DFT results

Zn2GeSiN4 (Pc) / PBEsol / unit cell volume 172.6 Å³ / number of formula units Z 2
cubic LiGeB3 (#205) / r2SCAN / unit cell volume (40 atoms) 459.6 Å³